DFT results

According to r2SCAN+rVV10, Li$_{7}$Mg$_{5}$ (space group C2/m, no. 12) has a shear modulus of 14 GPa and a Young's modulus of 36 GPa.

At the r2SCAN meta-GGA level, Ba$_{2}$Nb$_{5}$V$_{3}$O$_{11}$N (space group Amm2, no. 38) shows a shear modulus of 120 GPa and a Young's modulus of 299 GPa.

At the r2SCAN meta-GGA level, YAgSeS (space group R$\bar{3}$m, no. 166) shows a shear modulus of 18.4 GPa, a Young's modulus of 50.7 GPa, a Poisson ratio of 0.37, a density of 5.47 g/cm³, a hydrostatic bulk modulus of 67.3 GPa and a universal anisotropy index of 1.0.

According to DFT (PBEsol), MAX-phase Ti$_{2}$GaC has a shear modulus of 118 GPa and a Young's modulus of 280 GPa.

According to r2SCAN meta-GGA, La2Pt4Al5 (space group Fmmm) has a shear modulus of 52.2 GPa, a Young's modulus of 137 GPa, a Poisson ratio of 0.31, a density of 9.28 g/cm³, a hydrostatic bulk modulus of 122 GPa and a universal anisotropy index of 0.18.

According to r2SCAN+U+rVV10, (NH$_{4}$)$_{2}$CrF$_{5}$·6H$_{2}$O (space group P$\bar{3}$c1, no. 165) has a shear modulus of 10.8 GPa, a Young's modulus of 28.8 GPa, a Poisson ratio of 0.34, a density of 1.81 g/cm³, a hydrostatic bulk modulus of 29.2 GPa and a universal anisotropy index of 1.5. In experiments on (NH4)2CrF5(H2O)6 (C2/c), the density is 1.7 g/cm³ (single crystal).

According to r2SCAN meta-GGA, TaPd$_{2}$Pt (space group I4/mmm, no. 139) has a shear modulus of 97.8 GPa, a Young's modulus of 259 GPa, a Poisson ratio of 0.33, a density of 15.9 g/cm³, a hydrostatic bulk modulus of 247 GPa and a universal anisotropy index of 0.71.

At the r2SCAN meta-GGA level, VCrMn (space group P4mm, no. 99) shows a shear modulus of 87.4 GPa, a Young's modulus of 203 GPa, a Poisson ratio of 0.16, a density of 6.63 g/cm³, a hydrostatic bulk modulus of 99.3 GPa and a universal anisotropy index of 0.10.

At the r2SCAN meta-GGA level, Fe$_{5}$Si (space group P$\bar{3}$m1, no. 164) shows a shear modulus of 50 GPa and a Young's modulus of 138 GPa.

At the r2SCAN meta-GGA level, MgAg$_{6}$Au (space group P4/mmm, no. 123) shows a shear modulus of 29.0 GPa, a Young's modulus of 79.4 GPa, a Poisson ratio of 0.37, a density of 10.4 g/cm³, a hydrostatic bulk modulus of 101 GPa and a universal anisotropy index of 1.9.

At the r2SCAN+rVV10 level, La$_{3}$Pd$_{3}$Sb$_{4}$ (space group I$\bar{4}$3d, no. 220) shows a shear modulus of 22.2 GPa, a Young's modulus of 60.8 GPa, a Poisson ratio of 0.37, a density of 8.14 g/cm³, a hydrostatic bulk modulus of 78.7 GPa and a universal anisotropy index of 0.01.

According to r2SCAN meta-GGA, SrMg$_{11}$Au (space group C2/m, no. 12) has a shear modulus of 24.7 GPa, a Young's modulus of 61.6 GPa, a Poisson ratio of 0.25, a density of 2.99 g/cm³, a hydrostatic bulk modulus of 40.6 GPa and a universal anisotropy index of 0.42.

At the r2SCAN meta-GGA level, ordered Cs$_{0.5}$Li$_{0.5}$NH$_{2}$ (space group P6$_{2}$22, no. 180) shows a shear modulus of 9.5 GPa, a Young's modulus of 24.6 GPa, a Poisson ratio of 0.30, a density of 2.98 g/cm³, a hydrostatic bulk modulus of 19.8 GPa and a universal anisotropy index of 0.49.

At the r2SCAN meta-GGA level, MgVIr$_{2}$ (space group P4/mmm, no. 123) shows a shear modulus of 98.6 GPa, a Young's modulus of 252 GPa, a Poisson ratio of 0.28, a density of 13.3 g/cm³, a hydrostatic bulk modulus of 187 GPa and a universal anisotropy index of 0.84.

At the r2SCAN meta-GGA level, CaY$_{3}$S$_{4}$ (space group I4/mmm, no. 139) shows a shear modulus of 53.5 GPa, a Young's modulus of 134 GPa, a Poisson ratio of 0.25, a density of 4.22 g/cm³, a hydrostatic bulk modulus of 90.3 GPa and a universal anisotropy index of 1.3.

At the r2SCAN meta-GGA level, Ag2HgAsP (space group Cmc21) shows a shear modulus of 12 GPa and a Young's modulus of 34 GPa.